DFT results

orthorhombic LaMoN3 (lanthanum molybdenum nitride) (Ama2, no. 40) | PBEsol | onset of strong absorption (10 per μm): 2.002 eV | reflectance at 589 nm: 34.63 % | refractive index at 589 nm: 3.739 | extinction coefficient at 589 nm: 0.649 | refractive index at 193 nm: 2.043 | extinction coefficient at 193 nm: 1.705
cubic Tl3LaO6 (thallium lanthanum oxide) (Ia-3, no. 206) | r2SCAN | formation energy: -1.45 eV/atom
tetragonal LaNiRhSnAs (P4/nmm, no. 129) | r2SCAN | states at Fermi level with spin-orbit coupling: 0.74 per eV per atom
cubic intermetallic ScCu4Au (F-43m, no. 216) | r2SCAN | reflectance (450 nm): 55 % | reflectance (550 nm): 54 % | reflectance (633 nm): 57 % | reflectance (650 nm): 57 %
I4/mmm Sr2TiO4(001) on P-43m Cu3NbSe4(100) | r2SCAN+rVV10 with HSE06 band edges | valence offset (film less substrate): -0.490 eV | conduction offset (film less substrate): 0.896 eV
InS (Pnnm), holes | PBEsol on HSE06 bands (remark: The mobility isn't shown to be converged with the carriers' mesh of wavevectors) | effective density of states at 300 K: 2.7 ×10¹⁹ per cm³ | modelled Seebeck coefficient at 1e18 per cm3 at 300 K: 450 μV/K | modelled highest power factor at 300 K: 8.7 μW/(cm K²) | electronic permittivity: 7.70 | static permittivity: 14.0 | highest phonon energy: 40 meV
WRh3/F-terminated diamond(100) contact | r2SCAN | interface energy: -1.42 J/m²
triclinic C6H9N5Pd (P-1, no. 2) | HSE06 | calculated band gap: 4.65 eV